Calculated properties

Compound	Symmetry	Method	Result
hexagonal Nd2Co12P7	P-6, no. 174	r2SCAN	volume of the conventional unit cell 257.2 Å³; number of atoms in the cell 21; volume per atom 12.25 Å³
tetragonal Pb2OSe	I-42d, no. 122	WC	volume of the conventional unit cell (Z = 4) 466.7 Å³
trigonal PbHg7SSe7	P3m1, no. 156	PET-MAD-S 1.6+D3(BJ) (machine-learned potential)	volume of the conventional unit cell 478.7 Å³; number of atoms in the cell 16
monoclinic AlCl3	C2/m, no. 12	r2SCAN+D3(BJ)	volume of the conventional unit cell (16 atoms) 350.8 Å³
monoclinic MgNiPt3S5O3	Cm, no. 8	r2SCAN+rVV10	volume of the conventional unit cell 427.4 Å³; number of formula units Z 2
hexagonal Zr2Ru2AsP	P-6, no. 174	MACE-MPA-0 (machine-learned potential)	volume of the conventional unit cell 288.4 Å³; number of atoms in the cell 18
elpasolite Cs2NaBiCl6	-	AM05	volume of the conventional unit cell (40 atoms) 1326 Å³; volume per atom 33.15 Å³
cubic CaAg4Sb	F-43m, no. 216	PBEsol	volume of the conventional unit cell (24 atoms) 486.6 Å³; volume per atom 20.27 Å³
orthorhombic BaBi2	Cmcm, no. 63	r2SCAN+rVV10	volume of the conventional unit cell 440.6 Å³; number of formula units Z 4; volume per atom 36.72 Å³
triclinic Cr2O3(SO4)2	P-1, no. 2	r2SCAN+U	volume of the conventional unit cell 177.4 Å³; number of atoms in the cell 15
orthorhombic LaNi6Sn6	Immm, no. 71	r2SCAN	volume of the conventional unit cell 444.9 Å³; number of formula units Z 2; volume per atom 17.11 Å³
tetragonal Ti3TaMoAl	I4/mmm, no. 139	PBEsol	volume of the conventional unit cell (Z = 4) 386.8 Å³; volume per atom 16.11 Å³
tetragonal OsNi12Ga3	P4/mmm, no. 123	r2SCAN	volume of the conventional unit cell 178.2 Å³; number of atoms in the cell 16
Ag3AsO4	R3c	MACE-MPA-0 (machine-learned potential)	volume of the conventional unit cell (hexagonal axes, Z = 6) 741.5 Å³
rhombohedral GdCuO3	R-3c, no. 167	r2SCAN+U+rVV10	volume of the conventional unit cell (hexagonal axes) 322.8 Å³; number of atoms in the cell 30
rhombohedral Ba2FeCd	R3m, no. 160	PBEsol	volume of the conventional unit cell (hexagonal axes) 458.1 Å³; number of atoms in the cell 12; volume per atom 38.17 Å³